Calculated properties

r2SCAN meta-GGA run on Mg2Hg3SeTe4 (space group #160) finished: formation energy = -0.54 eV atom⁻¹